Calculated properties

Formula, Space group, Theory, Result
Be2SSe, P-4m2, LDA, cell volume 60.56 Å³; number of formula units Z 1
WC-type tantalum carbide, P-6m2, MACE-MPA-0 (machine-learned potential), unit-cell volume (2 atoms) 23.20 Å³
In2Ga2Al3Sb7, R3m, r²SCAN, "unit-cell volume (hexagonal axes, Z = 3) 1299 Å³"
La2NiCu, Fm-3m, r²SCAN, cell volume V 369.7 Å³; number of atoms in the cell 16
SnSi5Ge2C4, Pm, PET-MAD-S 1.6 (machine-learned potential), unit cell volume 180.2 Å³; number of formula units Z 1
LiPrTe, I4/mmm, r2SCAN+rVV10, unit-cell volume 309.5 Å³; number of atoms in the cell 12
pyrochlore indium germanate, -, r2SCAN+rVV10, volume of the unit cell 919.6 Å³; number of formula units Z 8
Sr3BiO6, R-3, SevenNet-l3i5 (machine-learned potential), "unit-cell volume (hexagonal axes, 30 atoms) 513.7 Å³"
Al4ZrTiO10, Amm2, GGA-PBEsol, unit cell volume (32 atoms) 340.5 Å³; volume per atom 10.64 Å³
Au2ZnIn3, Pn-3m, HSE12s, conventional cell volume 269.7 Å³; number of atoms in the cell 12
SmTaO4, P2/c, r²SCAN, unit cell volume 154.1 Å³; number of atoms in the cell 12
Al5As3S3, Pmm2, HSEsol, unit cell volume 247.1 Å³; number of formula units Z 1; volume per atom 22.46 Å³
Ni4Pd, Immm, r²SCAN, unit cell volume (Z = 2) 115.1 Å³
hexagonal strontium manganite, P63/mmc, r²SCAN, unit-cell volume 231.8 Å³; number of atoms in the cell 20
double perovskite strontium iron tungstate, -, r²SCAN, unit cell volume (Z = 2) 247.4 Å³
LaW2Si2C, P4/mmm, r²SCAN, conventional cell volume (6 atoms) 98.22 Å³